ZrTiBi (Cmcm) / r²SCAN / quadrupole coupling size (Ti) 8.19 MHz / highest NQR line (Ti) 1.74 MHz / field gradient Vzz (Bi) -14.5 ×10²¹ V/m² / field gradient's asymmetry (Bi) 0.18 / quadrupole coupling size (Bi) 148 MHz / highest NQR line (Bi) 24.7 MHz
La2Cu2AsO2Te (P4mm) / r²SCAN / plasma frequency 2.36 eV / rms Fermi velocity 4.42 ×10⁵ m/s / resistivity times mean free path 39.6 ×10⁻¹⁶ Ω m² / lowest plasma frequency 0.45 eV / highest plasma frequency 2.87 eV / resistivity times mean free path along best axis 26.9 ×10⁻¹⁶ Ω m²
La2AgAuIn2Ga4 (C2, monoclinic), +1.6% (001) biaxial strain, out-of-plane dimension fixed / GGA-PBEsol / density of states within about 0.2 eV of the Fermi level 0.306 states/eV per atom / energy relative to the unstrained cell 6.557 meV/atom / mean in-plane stress, positive in tension 2.844 GPa
PdTaF6 (palladium tantalum fluoride) (Fm-3m, cubic), pressure: 6 GPa / PET-MAD-S 1.6 (machine-learned potential) / volume 18 Å³ per atom
Ba2SeH2 (I4/mmm, tetragonal), (100) biaxial strain, ε = -1% / HISS (remark: without LO-TO splitting) / highest zone-center phonon frequency 896 cm⁻¹
Fe-Co compound Fe2Co (P4/mmm, tetragonal) / r²SCAN / mean interband ε2 from 800 to 2500 nm 23
Bi1.875La0.125S3 (Pnma), random alloy / HSE06 / theoretical band gap with spin-orbit coupling 1.58 eV / theoretical least direct gap 2.21 eV
Eu3InP3 (Pnma) / r2SCAN+rVV10 / bulk over shear modulus 1.74 / longitudinal sound speed 3.75 km/s / transverse sound speed 2.14 km/s / mean sound speed 2.38 km/s / Debye temperature 241 K / minimum lattice thermal conductivity 0.52 W/(m K)